Calculated properties

ScB4N5 (R3m, No. 160) was studied in PBEsol, where its unit cell volume (hexagonal axes) equals 214.9 Å³ and its number of formula units Z equals 3.
Within GFN1-xTB (tight binding), the Pd-Ag-Au compound Pd16AgAu (C2/m, No. 12) is found to have a unit cell volume of 582.3 Å³ and a number of formula units Z of 2.
Within PBE, AgCd2FeO4 (P2/m) is found to have a unit cell volume (8 atoms) of 104.0 Å³.
sodium magnesium mercury fluoride (Na4MgHgF8) (Immm, No. 71) was studied in r2SCAN+rVV10, where its unit cell volume equals 394.8 Å³, its number of atoms in the cell equals 28 and its volume per atom equals 14.10 Å³.
Ca4PbSeI2 (P2/m, No. 10) was studied in PBEsol, where its unit cell volume (8 atoms) equals 254.4 Å³.
the Sr-Cu-Ga compound Sr2CuGa (R3m, No. 160) was studied in r2SCAN, where its unit cell volume (hexagonal axes, 12 atoms) equals 400.7 Å³.
Within PBE, MoGeSi (I4mm) is found to have a unit cell volume of 87.84 Å³, a number of atoms in the cell of 6 and a volume per atom of 14.64 Å³.
Within r2SCAN, PdIBr (P41212, No. 92) is found to have a unit cell volume of 744.0 Å³, a number of formula units Z of 8 and a volume per atom of 31.00 Å³.
Within LDA, Si2GeC (P-4m2, No. 115) is found to have a unit cell volume (4 atoms) of 59.09 Å³.
Within SevenNet-l3i5 (machine-learned potential), Cs2KRbAg2P2 (Pm, No. 6) is found to have a unit cell volume (8 atoms) of 272.8 Å³.
Within EAM (force field), the Ni-Cu compound Ni2Cu (I4/mmm, No. 139) is found to have a unit cell volume (Z = 2) of 68.03 Å³.
Within SevenNet-0 (machine-learned potential), cesium potassium chromium bromide (Cs2KCrBr6) (Fm-3m, No. 225) is found to have a unit cell volume of 1503 Å³, a number of formula units Z of 4 and a volume per atom of 37.58 Å³.
Pt3NiGeSi3 (Pm) was studied in PBEsol, where its unit cell volume (8 atoms) equals 116.0 Å³ and its volume per atom equals 14.51 Å³.
Within r2SCAN, the Fe-Ga compound Fe13Ga3 (Amm2, No. 38) is found to have a unit cell volume (Z = 2) of 387.5 Å³.
Within r2SCAN, Sc4SnC2Se (P-6m2, No. 187) is found to have a unit cell volume (8 atoms) of 139.1 Å³ and a volume per atom of 17.39 Å³.
Within PET-MAD-S 1.6 (machine-learned potential), SnP (F-43m) is found to have a unit cell volume of 237.6 Å³, a number of atoms in the cell of 8 and a volume per atom of 29.70 Å³.
Within r2SCAN, yttrium platinum chromium oxide (YPtCrO6) (P-31c, No. 163) is found to have a unit cell volume of 214.4 Å³, a number of formula units Z of 2 and a volume per atom of 11.91 Å³.
sodium phosphide (NaP3) (I4/mcm, No. 140) was studied in LDA, where its unit cell volume (Z = 4) equals 357.9 Å³ and its volume per atom equals 22.37 Å³.
Within r2SCAN, CaNi2Al5 (Immm) is found to have a unit cell volume (16 atoms) of 266.2 Å³.
CdIn2SnO6 (R-3) was studied in PET-MAD-S 1.6 (machine-learned potential), where its unit cell volume (hexagonal axes) equals 401.9 Å³ and its number of atoms in the cell equals 30.
the Gd-Y-Ag-Al compound Gd5YAg4Al2 (I4/mmm, No. 139) was studied in HSE06, where its unit cell volume equals 591.9 Å³ and its number of atoms in the cell equals 24.
Within PET-OMat-S (machine-learned potential), Ag2InSe2S (Cc, No. 9) is found to have a unit cell volume of 643.4 Å³ and a number of formula units Z of 4.
Within PET-MAD-S 1.6 (machine-learned potential), Na4BaS2I2 (P4/mmm, No. 123) is found to have a unit cell volume of 309.0 Å³ and a number of formula units Z of 1.
Within r2SCAN+rVV10, Hf2VIn (P4/mmm) is found to have a unit cell volume of 77.84 Å³, a number of atoms in the cell of 4 and a volume per atom of 19.46 Å³.